DFT results

Compound, Space group, Case, Method, Result
TlLa3O6, #36, -, r2SCAN, energy above the convex hull 0.0 meV/atom; cohesive energy per atom 6.07 eV per atom; volumetric mass density 7.15 g/cm3; ΔH_f (incl. SOC) -2.975 eV per atom
Li3Zn2SbO6, #12, W_Sb, r²SCAN with HSE06 band edges, "ZPL (h⁺ capture at q = 0) 3.50 eV; relaxation energy E_rel (hole capture, initial charge 0) 1.13 eV; mean phonon energy ħω for hole capture at q = 0 74 meV; lower bound on the Huang–Rhys factor S for hole capture in charge state 0 15.4; emission peak energy for radiative hole capture in charge state 0 2.37 eV"